{"formula": "Tl₂ThTe₃", "sg": "P2₁/m", "xc": "r2SCAN+rVV10", "total magnetic moment [μB/formula unit]": 0.00}
{"formula": "Hf₄BN₃", "sg": "R3̄m", "xc": "r2SCAN+rVV10", "net magnetic moment [μB/formula unit]": 0.00}